crystal, space group, case, method, remark, result
BaAu5, R32, -, r²SCAN, -, field gradient Vzz (Ba) -5.07 ×10²¹ V/m²; field gradient's asymmetry (Ba) 0.00; quadrupole coupling size (Ba) 28.9 MHz; highest NQR line (Ba) 14.5 MHz
Y4RuIn, F-43m, -, r²SCAN, -, mean Bader basin volume (Y) 21.1 Å³; mean Bader basin volume (Ru) 36.8 Å³; mean Bader basin volume (In) 36.9 Å³
Ca6ZrSe8, Fm-3m, at 4 GPa, GGA-PBEsol, -, lowest optical phonon at the zone centre (negative if imaginary) 73.34 cm⁻¹; mean electronic relative permittivity 6.617; long-wavelength refractive index (mean over directions) 2.572; birefringence (extraordinary less ordinary index) 0.000
calcium silver tin phosphide Ca3Ag2Sn2P4, "P-3m1, no. 164", -, r2SCAN+rVV10, -, exfoliation energy 26.4 meV/Å²; exfoliation energy 36 meV/atom; exfoliation energy from a better stacking 45.1 meV/Å²; layer work function 3.53 eV; layer thickness between outermost nuclei 13.99 Å
OsHBrCl5, Cm, -, DFT-LDA, doubtful, energy of mixing from OsHBr6 and OsHCl6 in the C2/m structure 11.49 meV/atom
amorphous Ga26S74, -, -, r2SCAN+rVV10, a learned potential made the glass; its conductivities tend to be high, Cahill-Pohl minimum thermal conductivity at 300 K 0.42 W/(m K); Cahill-Pohl minimum thermal conductivity at high temperature 0.43 W/(m K); longitudinal speed of sound 3.06 km/s; transverse speed of sound 1.74 km/s
ordered Hg0.5Zn0.5Se, "P-4m2, no. 115", "neutral selenium vacancy (VSe), 32-atom supercell", HSE, -, calculated widest gap near the Fermi level 1.658 eV; calculated gap between filled and empty levels 1.658 eV
perovskite GdInO3, -, -, r²SCAN, -, isochoric specific heat at 298 K 0.320 J/(g K)
CsScTeSe, "R3m, no. 160", -, r2SCAN with spin–orbit coupling, -, valence spin splitting 1 meV; conduction spin splitting 0.00 meV
ZrIn2Ga, I4/mmm, -, r²SCAN, -, elastic constant (C11) 161 GPa; elastic constant (C12) 88.8 GPa; elastic constant (C13) 43.6 GPa; elastic constant (C33) 169 GPa; elastic constant (C44) 65.5 GPa; elastic constant (C66) 94.4 GPa
C17H16N2, P-1, "S on N's site, site 2i at 0.17 0.87 0.19", r2SCAN+rVV10 with HSE06 band edges, -, unpaired electrons (charge +1) 0.00; unpaired electrons (charge 0) 1; unpaired electrons (charge -1) 0.00
Ni2HfSe3, P21/m, -, r2SCAN+rVV10, -, states at the Fermi level per eV per atom of its element (Ni 3d) 0.95; states at the Fermi level per eV per atom of its element (Hf 5d) 0.24; states at the Fermi level per eV per atom of its element (Se 4p) 0.29
C8H8Cl2CuNO2, "P-1, no. 2", -, r2SCAN+rVV10, -, "electrons per atom (filled shells, C 2p) 2.6; band centre from the valence band top (filled shells, C 2p) -5.77 eV; electrons per atom (filled shells, O 2p) 4.6; band centre from the valence band top (filled shells, O 2p) -4.82 eV; electrons per atom (filled shells, Cl 3p) 5.7; band centre from the valence band top (filled shells, Cl 3p) -2.23 eV"
cobalt niobium sulfide CoNb3S6, "P6_322, no. 182", -, r²SCAN, -, formation energy -1.20 eV per atom
ytterbium germanide Yb5Ge4, "Pnma, no. 62", -, r²SCAN, -, magnetisation 0.11 T; spin polarisation at Fermi level -97 %
ScSi/BAs(110) Schottky contact, -, -, r2SCAN with HSE06 band edges, this method failed a lab check: a barrier's change between two contacts on one III–V crystal; this method failed a lab check: a barrier's change between two nitrides or other such compounds on Si or Ge, electron barrier 1.49 eV; hole barrier 0.266 eV